formula & symmetry & system & method & remark & result \\
\hline
CsVOF4 & Pnma & - & r2SCAN shifted to the HSE06 gap & - & lowest photon energy with direct absorption coefficient α_dir ≥ 1 μm⁻¹ 5.51 eV; calculated absorption onset relative to the band gap 0.00 eV; lowest photon energy with direct absorption coefficient α_dir ≥ 10 μm⁻¹ 6.30 eV; direct absorption coefficient at 589 nm 0.00 per μm; maximum theoretical PV efficiency for a 0.5-micrometer-thick absorber (direct absorption only) 0.0 % \\
Mn0.5Co0.5B & Pnma & random solid solution & DFT-r2SCAN & - & heat of formation -0.3 eV/atom \\
CaCu2F12 & P-4m2 & - & r2SCAN+rVV10 & - & Cu 3d electron count per atom (filled states) 8.4; mean energy of the filled copper 3d states measured from the valence band edge -4.99 eV; F 2p electron count per atom (filled states) 5.4; mean energy of the filled fluorine 2p states measured from the valence band edge -1.69 eV \\
BiAu2Y2 & P4/mbm & - & r2SCAN+rVV10 & - & Bi 6p electron count per atom (filled states) 3.7; normalized first moment of the occupied Bi 6p projected density of states about EF -2.98 eV \\
C9H11N3O2S & P-1 & - & r2SCAN+rVV10 & - & C 2p electron count per atom (filled states) 2.6; mean energy of the filled carbon 2p states measured from the valence band edge -5.67 eV; H 1s electron count per atom (filled states) 0.6; mean energy of the filled hydrogen 1s states measured from the valence band edge -6.80 eV; O 2p electron count per atom (filled states) 4.6; mean energy of the filled oxygen 2p states measured from the valence band edge -5.39 eV \\
NiTl3Na3Br8 & R-3m & - & DFT-HSE06 & - & calculated lowest direct bandgap 3.02 eV; calculated E_gap with SO coupling 2.83 eV \\
Y2MnZnC & P4/mmm & - & DFT-r2SCAN & With all its spins parallel, the crystal lies 246 meV per spin above this order in r2SCAN, which is far more than in the model. So its spins don't follow the model, and none of these values can be relied on & antiferromagnetic-to-paramagnetic transition temperature 825 K; mean-field estimate of the ordering temperature 1150 K; magnon bandwidth W 307 meV \\
BaO & P4/nmm & - & DFT-r2SCAN & - & cell volume per atom 20 Å³/atom \\